Calculated properties

Within PET-OMAD-S (machine-learned potential), AgCu3 [Pmmn] is found to have a bulk modulus B of 140 GPa.
Within rev-vdW-DF2, La2O2BrI [P4mm] is found to have a volume of 23.7 Å^3/atom.
Within r2SCAN meta-GGA, ZrV4W [F-43m] (remark: without LO-TO splitting) is found to have an ω_max(Γ) of 337 cm^-1.
Within r2SCAN+U, Pb2MnO4 [P-421c] is found to have a Mn spin moment of 2.61 μB.
Within G₀W₀@r2SCAN, SrHfTi2O7 [I-4m2] (gap: G0W0) is found to have a theoretical lowest direct QP bandgap (G0W0, before subtracting the exciton binding energy) of 4.12 eV.
The point defect Mg_{Ga} in ordered In0.25Ga0.75N [Cm] (lattice site 2a (0.75 0 0.09), host decomposition products as atomic reservoirs) was studied in r2SCAN with HSE06 band edges, where its defect formation energy E^f for a mid-gap Fermi level equals 0.59 eV.
Within r2SCAN meta-GGA, the (001) face of CaPd5Ge2 [I4/mmm] is found to have a work function Φ of 4.94 eV.
Cd3Zn2Se2Te3 [Imm2] was studied in PET-OMat-S (machine-learned potential), where its minimum optical phonon frequency ω_min at the Γ point (imaginary modes negative) equals 30.32 cm^-1.
HfI2 [P63/mmc] (temperature: 600, bands: hse06, carriers: holes, doping: 19) was studied in AMSET without the carriers' screening of phonons (r2SCAN's bands fitted to HSE06's, with spin-orbit coupling), where its relative contribution of polar optical phonons to hole scattering in the pure crystal at 600 K equals 67 %, its inverse hole lifetime due to polar phonons in the impurity-free crystal at 600 K equals 1.7 per ps and its p-type Seebeck coefficient S (10¹⁹ cm⁻³, 600 K, AMSET) equals 364 μV K⁻¹.
RaTiO3 [R3m] was studied in r2SCAN+rVV10, where its conduction-band density of states effective mass equals 5.73 m_e, its m*_DOS,h equals 8.61 m_e, its minimum energy separation to the next conduction band for states near the CBM equals 0.00 eV, its minimum directional electron effective mass equals 1.95 m_e, its effective electron mass mn* in the direction of largest mass equals 2.69 m_e and its absolute CBM offset between spin channels equals 0.00 eV.
Ti2ON2 [P1] was studied in r2SCAN meta-GGA, where its avg. Bader vol. (Ti) equals 7.4 Å^3, its avg. Bader vol. (O) equals 12.0 Å^3 and its avg. Bader vol. (N) equals 12.8 Å^3.
Within r2SCAN meta-GGA, the 99Ru Mössbauer spectrum of Sc3Ru3SiSb2 [P-62m] is found to have a Ru Mössbauer shift δ (w.r.t. Ru metal) of -0.44 mm/s, a Ru Mössbauer quadrupole coupling constant e²qQ of 0.18 mm/s, an EFG Vzz (Ru) of 2.38 ×10²¹ V/m² and an EFG asymmetry parameter η at the Ru site of 0.47.